First-principles data

compound  symmetry  functional  result
In₃AlF₆  Immm, no. 71  HSEsol  cell volume V 351.0 Å³; number of formula units Z 2
Ga₂Al₃PN₄  R3m, no. 160  HISS  cell volume V (hexagonal axes, 30 atoms) 367.1 Å³